Calculated properties

We ran r²SCAN+rVV10 with HSE06 band edges on P-3m1 Sb2Te(0001) on P-3m1 SnS2(0001) (remark: this method failed a lab check: a barrier's change between two metals on one substrate) and found that its Schottky barrier height for electrons is 0.25 eV and its Schottky barrier height for holes is 2.04 eV. When a-Sb-Te-Ge (35 at.% Te and 23 at.% Ge, balance Sb) is calculated with r²SCAN+rVV10 (remark: a learned potential made the glass; this method failed its lab check; its conductivities tend to be low), the harmonic (Allen-Feldman) thermal conductivity at 100 K is 0.148 W/(m·K), the harmonic (Allen-Feldman) thermal conductivity at 150 K is 0.154 W/(m·K), the harmonic (Allen-Feldman) thermal conductivity at 200 K is 0.156 W/(m·K), the harmonic (Allen-Feldman) thermal conductivity at 250 K is 0.157 W/(m·K), the harmonic (Allen-Feldman) thermal conductivity at 400 K is 0.158 W/(m·K) and the harmonic (Allen-Feldman) thermal conductivity at 500 K is 0.158 W/(m·K). We ran HSEsol+SOC on ZrAl3-type Pd3In (I4/mmm) and found that its atomic volume is 15.5 Å^3/atom. We ran rev-vdW-DF2 on trigonal GeBi2Sb2Te7 (P-3m1) and found that its ΔEf is -0.17 eV/atom. We ran DFT (r2SCAN) on hexagonal Hf5Zn (P-62m) and found that its ΔEf is 0.01 eV/atom. We ran r²SCAN+rVV10 on rhombohedral Na2TlBiBr6 (R3) and found that its convex hull distance ΔE_hull is 33 meV per atom, its cohesive energy Ec is 2.83 eV/atom, its ρ is 4.74 g/cm^3 and its formation energy with SOC is -1.166 eV/atom. We ran DFT (r2SCAN) on monoclinic AgZn (Cm) and found that its unscreened Drude ħω_p is 7.74 eV, its smallest principal Drude plasma energy ħω_p is 6.93 eV, its plasmonic quality factor −ε1/ε2 at 633 nm is 1.1, its percentage of solar radiation absorbed by an opaque slab is 21 %, its visible transmittance T_vis at a film thickness of 10 nm is 25 % and its spectral width of the hyperbolic regime is 0.00 eV. We ran r²SCAN+rVV10 on C42H24N4 (P-1) and found that its number of electrons in occupied 2p states per C atom is 2.8, its mean energy of the filled carbon 2p states measured from the valence band edge is -5.37 eV, its number of electrons in occupied 1s states per H atom is 0.7, its mean energy of the filled hydrogen 1s states measured from the valence band edge is -6.31 eV, its number of electrons in occupied 2p states per N atom is 3.5 and its mean energy of the filled nitrogen 2p states measured from the valence band edge is -4.00 eV. When fluorite-type CuAl2 is calculated with DFT (r2SCAN), the unscreened Drude ħω_p is 8.18 eV, the lowest plasmon frequency is 1.93 eV, the width of the transparent window on the high-energy side of the plasmon is 0.00 eV, the percentage of solar radiation absorbed by an opaque slab is 29 %, the visible transmittance T_vis at a film thickness of 10 nm is 45 % and the average interband dielectric loss factor ε″ over the 800–2500 nm band is 8.4. We ran DFT (r2SCAN) on tetragonal Ta3Au4 (I4/mmm) (remark: elastically unstable) and found that its ρ is 18.1 g/cm^3. We ran hybrid DFT (HSE06) on trigonal La10MgTi7O30 (P3) and found that its theoretical direct gap Eg^dir is 3.88 eV and its theoretical band-gap energy (incl. SOC) is 3.79 eV. When a Bi monovacancy (VBi) in monoclinic Bi14Mo5O36 (C2) (4c position, (x, y, z) = (0.24, 0.0, 0.81), growth chemical potentials minimizing the defect's E_form) is calculated with r²SCAN with HSE06 band edges (remark: further charges may be stable), the defect formation energy at the valence band maximum (q = +1) is 1.53 eV, the defect formation energy at the valence band maximum (q = 0) is 3.14 eV, the defect formation energy at the valence band maximum (q = -1) is 4.88 eV and the defect formation energy at the valence band maximum (q = -3) is 7.78 eV. We ran DFT (r2SCAN) on rhombohedral Hf4C2S (R-3m) and found that its spectral width of the hyperbolic regime is 0.00 eV and its average interband dielectric loss factor ε″ over the 800–2500 nm band is 25. When orthorhombic Ba3SiN3 (Cmce) is calculated with r²SCAN+rVV10, the energy per unit area required to peel a layer from the bulk is 38.3 meV Å⁻², the layer exfoliation energy (ΔE_exf) is 85 meV per atom, the exfoliation energy from a more stable stacking is 38.5 meV Å⁻², the monolayer DOS at EF is 0.25 per eV per atom and the Φ_monolayer is 2.82 eV. We ran DFT (r2SCAN) on MgZr5Zn6 (Immm) and found that its average interband dielectric loss factor ε″ over the 800–2500 nm band is 32. We ran hybrid DFT (HSE06) on the rhombohedral Mg3WO6 (11-20) surface (R-3) (top layer O, then Mg, from the bulk band edges) and found that its surface ionisation energy is 7.99 eV.